Simulation summary

## titanium vanadium oxide TiVO4 in Pm
r2SCAN+U results
G-modulus: 62.3 GPa
Young's modulus of elasticity: 167 GPa
transverse contraction ratio: 0.34
calculated density: 3.99 g/cc
K: 167 GPa
universal anisotropic index: 0.91

## Ca-Al compound Ca2Al7 in R-3m
DFT (r2SCAN) results
G-modulus: 33 GPa
Young's modulus of elasticity: 84 GPa

## sodium mercury fluoride Na3HgF7 in P1
DFT (r2SCAN) results
G-modulus: 5 GPa
Young's modulus of elasticity: 14 GPa

## shandite (Ni3Pb2S2)
DFT (r2SCAN) results
G-modulus: 27.4 GPa
Young's modulus of elasticity: 72.6 GPa
transverse contraction ratio: 0.32
calculated density: 8.73 g/cc
K: 68.6 GPa
universal anisotropic index: 0.42
measured: density 8.867 g/cm³ (shandite (β), 298 K, X-ray density)